{"compound": "delafossite CuInO2", "space_group": "No. 166", "method": "DFT (PBEsol)", "remark": "doubtful", "average linear thermal expansion coefficient at 300 K [10⁻⁶/K]": 3.375, "heat-capacity-weighted average of the mode Grüneisen parameters at 300 K": 0.521}
{"compound": "alpha-MgH2", "space_group": "P42/mnm", "system": "at 3 GPa", "method": "DFT (PBEsol)", "remark": "doubtful: two programs disagree under PBEsol", "average linear thermal expansion coefficient at 300 K [10⁻⁶/K]": 0.932}